ordered Zr0.5Ti0.5Ge (space group Pmmn); GGA-PBE; cell volume V: 142.8 Å³; number of atoms in the cell: 8; volume per atom: 17.85 Å³
Sc6Ru5Ge (space group Immm); GGA-PBEsol; volume of the conventional unit cell (24 atoms): 388.1 Å³; volume per atom: 16.17 Å³
Al5InN6 (space group P2/m); GGA-PBEsol; unit cell volume (Z = 1): 108.6 Å³; volume per atom: 9.046 Å³
Ti2Sb (space group I4/mmm); r²SCAN; unit-cell volume: 227.0 Å³; number of formula units Z: 4